GeSi (P-6m2) / PET-OMAD-S (machine-learned potential) / S_298.15: 53.06 J/(mol K)